DFT results

Cu2 Hg1 S2 Sn1 Te2 in Fmm2 | r2SCAN+rVV10 | isochoric molar heat capacity at 50 K 83.2 J/(mol K) | isochoric molar heat capacity at 100 K 140.0 J/(mol K) | isochoric molar heat capacity at 200 K 179.2 J/(mol K) | isochoric molar heat capacity at 298 K 189.6 J/(mol K) | isochoric molar heat capacity at 600 K 196.8 J/(mol K) | isochoric molar heat capacity at 1000 K 198.4 J/(mol K)
BaY2Si3O10 in P21/m | DFT-r2SCAN | isochoric molar heat capacity at 50 K 48 J/(mol K) | isochoric molar heat capacity at 100 K 117 J/(mol K) | isochoric molar heat capacity at 200 K 216 J/(mol K) | isochoric molar heat capacity at 298 K 275 J/(mol K) | isochoric molar heat capacity at 600 K 354 J/(mol K) | isochoric molar heat capacity at 1000 K 381 J/(mol K)
Ca1 O6 Sn2 Sr1 in Pmn21 | DFT-r2SCAN | isochoric molar heat capacity at 50 K 29 J/(mol K) | isochoric molar heat capacity at 100 K 87 J/(mol K) | isochoric molar heat capacity at 200 K 163 J/(mol K) | isochoric molar heat capacity at 298 K 199 J/(mol K) | isochoric molar heat capacity at 600 K 234 J/(mol K) | isochoric molar heat capacity at 1000 K 244 J/(mol K)
Cr1 O4 Pd1 in Cmmm | DFT-r2SCAN | isochoric molar heat capacity at 50 K 6.6 J/(mol K) | isochoric molar heat capacity at 100 K 32.4 J/(mol K) | isochoric molar heat capacity at 200 K 79.2 J/(mol K) | isochoric molar heat capacity at 298 K 106.2 J/(mol K) | isochoric molar heat capacity at 600 K 136.2 J/(mol K) | isochoric molar heat capacity at 1000 K 144.6 J/(mol K)
palladium silicide (Pd2Si) in Pnma | DFT-r2SCAN | isochoric molar heat capacity at 50 K 20.4 J/(mol K) | isochoric molar heat capacity at 100 K 43.5 J/(mol K) | isochoric molar heat capacity at 200 K 62.7 J/(mol K) | isochoric molar heat capacity at 298 K 68.7 J/(mol K) | isochoric molar heat capacity at 600 K 73.2 J/(mol K) | isochoric molar heat capacity at 1000 K 74.1 J/(mol K)
Al1 N3 Sr3 in P63/m | DFT-r2SCAN | isochoric molar heat capacity at 50 K 32.9 J/(mol K) | isochoric molar heat capacity at 100 K 76.3 J/(mol K) | isochoric molar heat capacity at 200 K 123.2 J/(mol K) | isochoric molar heat capacity at 298 K 144.2 J/(mol K) | isochoric molar heat capacity at 600 K 165.2 J/(mol K) | isochoric molar heat capacity at 1000 K 170.8 J/(mol K)
RbLiS in P4/nmm | DFT-r2SCAN | isochoric molar heat capacity at 50 K 22.5 J/(mol K) | isochoric molar heat capacity at 100 K 43.5 J/(mol K) | isochoric molar heat capacity at 200 K 62.4 J/(mol K) | isochoric molar heat capacity at 298 K 68.7 J/(mol K) | isochoric molar heat capacity at 600 K 73.2 J/(mol K) | isochoric molar heat capacity at 1000 K 74.1 J/(mol K)
Ba5 Sb3 in P63/mcm | r2SCAN+rVV10 | isochoric molar heat capacity at 50 K 135.2 J/(mol K) | isochoric molar heat capacity at 100 K 179.2 J/(mol K) | isochoric molar heat capacity at 200 K 193.6 J/(mol K) | isochoric molar heat capacity at 298 K 196.8 J/(mol K) | isochoric molar heat capacity at 600 K 199.2 J/(mol K) | isochoric molar heat capacity at 1000 K 199.2 J/(mol K)
Cd2TeS in I-42d | r2SCAN+rVV10 | isochoric molar heat capacity at 50 K 44.0 J/(mol K) | isochoric molar heat capacity at 100 K 71.2 J/(mol K) | isochoric molar heat capacity at 200 K 90.0 J/(mol K) | isochoric molar heat capacity at 298 K 95.2 J/(mol K) | isochoric molar heat capacity at 600 K 98.4 J/(mol K) | isochoric molar heat capacity at 1000 K 99.2 J/(mol K)
barium iridate (BaIrO3) in C2/c | DFT-r2SCAN | isochoric molar heat capacity at 50 K 27.0 J/(mol K) | isochoric molar heat capacity at 100 K 55.5 J/(mol K) | isochoric molar heat capacity at 200 K 88.5 J/(mol K) | isochoric molar heat capacity at 298 K 104.0 J/(mol K) | isochoric molar heat capacity at 600 K 118.5 J/(mol K) | isochoric molar heat capacity at 1000 K 122.5 J/(mol K)
Ba1 Fe4 O8 Sr1 in P-31m | r2SCAN+U | isochoric molar heat capacity at 50 K 66 J/(mol K) | isochoric molar heat capacity at 100 K 141 J/(mol K) | isochoric molar heat capacity at 200 K 230 J/(mol K) | isochoric molar heat capacity at 298 K 276 J/(mol K) | isochoric molar heat capacity at 600 K 326 J/(mol K) | isochoric molar heat capacity at 1000 K 340 J/(mol K)
cristobalite-type phosphorus oxynitride (PON) in I212121 | DFT-r2SCAN | isochoric molar heat capacity at 50 K 3.6 J/(mol K) | isochoric molar heat capacity at 100 K 11.7 J/(mol K) | isochoric molar heat capacity at 200 K 28.5 J/(mol K) | isochoric molar heat capacity at 298 K 40.8 J/(mol K) | isochoric molar heat capacity at 600 K 60.6 J/(mol K) | isochoric molar heat capacity at 1000 K 68.7 J/(mol K)
rutile nickel fluoride (NiF2) | r2SCAN+U | isochoric molar heat capacity at 50 K 8.1 J/(mol K) | isochoric molar heat capacity at 100 K 26.7 J/(mol K) | isochoric molar heat capacity at 200 K 51.9 J/(mol K) | isochoric molar heat capacity at 298 K 62.4 J/(mol K) | isochoric molar heat capacity at 600 K 71.4 J/(mol K) | isochoric molar heat capacity at 1000 K 73.5 J/(mol K); vs measured: heat capacity 64.03 J/(mol K) (298.15 K)
ZrGa in I41/amd | DFT-r2SCAN | isochoric molar heat capacity at 50 K 12.0 J/(mol K) | isochoric molar heat capacity at 100 K 31.4 J/(mol K) | isochoric molar heat capacity at 200 K 44.0 J/(mol K) | isochoric molar heat capacity at 298 K 47.0 J/(mol K) | isochoric molar heat capacity at 600 K 49.2 J/(mol K) | isochoric molar heat capacity at 1000 K 49.6 J/(mol K)
Mg2 Mn1 O6 Sb1 in P1 | r2SCAN+U | isochoric molar heat capacity at 50 K 13 J/(mol K) | isochoric molar heat capacity at 100 K 55 J/(mol K) | isochoric molar heat capacity at 200 K 138 J/(mol K) | isochoric molar heat capacity at 298 K 183 J/(mol K) | isochoric molar heat capacity at 600 K 229 J/(mol K) | isochoric molar heat capacity at 1000 K 242 J/(mol K)
Cu2 O4 Pd1 in P-1 | DFT-r2SCAN | isochoric molar heat capacity at 50 K 16.8 J/(mol K) | isochoric molar heat capacity at 100 K 51.8 J/(mol K) | isochoric molar heat capacity at 200 K 107.8 J/(mol K) | isochoric molar heat capacity at 298 K 136.5 J/(mol K) | isochoric molar heat capacity at 600 K 163.1 J/(mol K) | isochoric molar heat capacity at 1000 K 170.1 J/(mol K)
Ag2CrF6 in P-1 | r2SCAN+U | isochoric molar heat capacity at 50 K 62.1 J/(mol K) | isochoric molar heat capacity at 100 K 114.3 J/(mol K) | isochoric molar heat capacity at 200 K 171.0 J/(mol K) | isochoric molar heat capacity at 298 K 195.3 J/(mol K) | isochoric molar heat capacity at 600 K 216.0 J/(mol K) | isochoric molar heat capacity at 1000 K 221.4 J/(mol K)
O6 Pt2 Sr3 in C2/c | DFT-r2SCAN | isochoric molar heat capacity at 50 K 48 J/(mol K) | isochoric molar heat capacity at 100 K 111 J/(mol K) | isochoric molar heat capacity at 200 K 186 J/(mol K) | isochoric molar heat capacity at 298 K 224 J/(mol K) | isochoric molar heat capacity at 600 K 260 J/(mol K) | isochoric molar heat capacity at 1000 K 268 J/(mol K)
Ga1 In1 Te4 Zn1 in I-4 | r2SCAN+rVV10 | isochoric molar heat capacity at 50 K 80.5 J/(mol K) | isochoric molar heat capacity at 100 K 133.7 J/(mol K) | isochoric molar heat capacity at 200 K 162.4 J/(mol K) | isochoric molar heat capacity at 298 K 168.7 J/(mol K) | isochoric molar heat capacity at 600 K 172.9 J/(mol K) | isochoric molar heat capacity at 1000 K 174.3 J/(mol K)
Ag1 In5 Te8 in P-42m | r2SCAN+rVV10 | isochoric molar heat capacity at 50 K 185 J/(mol K) | isochoric molar heat capacity at 100 K 283 J/(mol K) | isochoric molar heat capacity at 200 K 329 J/(mol K) | isochoric molar heat capacity at 298 K 340 J/(mol K) | isochoric molar heat capacity at 600 K 347 J/(mol K) | isochoric molar heat capacity at 1000 K 349 J/(mol K)
CsCl-type IrGa in Pm-3m | DFT-r2SCAN | isochoric molar heat capacity at 50 K 16.0 J/(mol K) | isochoric molar heat capacity at 100 K 34.2 J/(mol K) | isochoric molar heat capacity at 200 K 45.0 J/(mol K) | isochoric molar heat capacity at 298 K 47.6 J/(mol K) | isochoric molar heat capacity at 600 K 49.2 J/(mol K) | isochoric molar heat capacity at 1000 K 49.6 J/(mol K)
B1 Cu1 Hg2 S4 in I-4 | DFT-r2SCAN | isochoric molar heat capacity at 50 K 61.6 J/(mol K) | isochoric molar heat capacity at 100 K 103.2 J/(mol K) | isochoric molar heat capacity at 200 K 152.8 J/(mol K) | isochoric molar heat capacity at 298 K 173.6 J/(mol K) | isochoric molar heat capacity at 600 K 192.0 J/(mol K) | isochoric molar heat capacity at 1000 K 196.8 J/(mol K)
La6Cu6O17 in P312 | DFT-r2SCAN | isochoric molar heat capacity at 50 K 110 J/(mol K) | isochoric molar heat capacity at 100 K 276 J/(mol K) | isochoric molar heat capacity at 200 K 490 J/(mol K) | isochoric molar heat capacity at 298 K 592 J/(mol K) | isochoric molar heat capacity at 600 K 684 J/(mol K) | isochoric molar heat capacity at 1000 K 708 J/(mol K)
tetragonal ruthenium sesquisilicide (Ru2Si3) | DFT-r2SCAN | isochoric molar heat capacity at 50 K 16.0 J/(mol K) | isochoric molar heat capacity at 100 K 49.5 J/(mol K) | isochoric molar heat capacity at 200 K 90.5 J/(mol K) | isochoric molar heat capacity at 298 K 106.5 J/(mol K) | isochoric molar heat capacity at 600 K 119.5 J/(mol K) | isochoric molar heat capacity at 1000 K 123.0 J/(mol K)